Simulation summary

Nb<sub>2</sub>P<sub>5</sub>Si<sub>2</sub> in R3m, no. 160 was studied in r2SCAN+D4, where its unit cell volume (hexagonal axes, 27 atoms) equals 499.0 Å³.
Li4MgPd4Al in Cmmm was studied in r²SCAN, where its unit cell volume (20 atoms) equals 292.2 Å³ and its volume per atom equals 14.61 Å³.
rock-salt GaN was studied in MACE-MPA-0 (machine-learned potential), where its unit cell volume (8 atoms) equals 77.55 Å³.
Pd<sub>3</sub>Se<sub>2</sub>Te<sub>2</sub> in Cm, no. 8 was studied in rVV10, where its unit cell volume equals 316.4 Å³, its number of atoms in the cell equals 14 and its volume per atom equals 22.60 Å³.
Within r²SCAN, NbO<sub>6</sub>Pb<sub>2</sub>Sc in P4/mmm, no. 123 is found to have a unit cell volume of 134.9 Å³ and a number of formula units Z of 1.
Cd2ZnS2Se in P3m1 was studied in SevenNet-0 (machine-learned potential), where its unit cell volume (Z = 2) equals 303.4 Å³.
Cu<sub>2</sub>S in Pn-3m, no. 224 was studied in r²SCAN, where its unit cell volume (Z = 2) equals 118.1 Å³.
Within r²SCAN, BaCoGaZn<sub>2</sub> in P4/mmm, no. 123 is found to have a unit cell volume of 104.9 Å³, a number of atoms in the cell of 5 and a volume per atom of 20.99 Å³.
Within r²SCAN, Al<sub>4</sub>O<sub>5</sub> in P-1, no. 2 is found to have a unit cell volume of 714.2 Å³ and a number of atoms in the cell of 72.
Within rVV10, MoS<sub>4</sub>Te in P2/m, no. 10 is found to have a unit cell volume of 136.0 Å³ and a number of formula units Z of 1.
As<sub>3</sub>ScSe<sub>6</sub> in C2/c, no. 15 was studied in r²SCAN, where its unit cell volume (80 atoms) equals 2184 Å³.
CdNi<sub>2</sub>O<sub>4</sub> in Fd-3m, no. 227 was studied in SevenNet-0 (machine-learned potential), where its unit cell volume (56 atoms) equals 650.2 Å³.
RbKLi2O2 in Pcca was studied in r2SCAN+rVV10, where its unit cell volume equals 361.9 Å³ and its number of formula units Z equals 4.
Within PET-OMat-S (machine-learned potential), In2Al2B3N7 in Imm2 is found to have a unit cell volume of 270.1 Å³ and a number of atoms in the cell of 28.
Within r²SCAN, YNiBi in P63mc is found to have a unit cell volume of 130.7 Å³ and a number of atoms in the cell of 6.
Within r2SCAN+rVV10, As<sub>2</sub>Cl<sub>6</sub>O<sub>2</sub> in P2<sub>1</sub>/c, no. 14 is found to have a unit cell volume (20 atoms) of 459.8 Å³ and a volume per atom of 22.99 Å³.